Simulation summary

r2SCAN with the RPA's correction predicts that Sr3Pd4H12 (Im-3m) has a mean energy of a set of vacancies with the RPA's correction of 0.69 eV.
r2SCAN with the RPA's correction gives L12 MnNi3 (Pm-3m) a mean energy of a set of vacancies with the RPA's correction of 1.90 eV.